Computed values

[r²SCAN] Sr3LaP3 in R3c: density = 4.17 g/cm³, energy above competing phases = -30 meV/atom, cohesive energy = 4.23 eV/atom
[rev-vdW-DF2] alpha-germanium(II) selenide in Pnma, orthorhombic, sheet, 3-layer: cleavage energy = 0.50 J/m2